DFT results

compound, space group, method, computed band gap [eV]
Cs₃InSe₃, C2/m, HSE, 3.00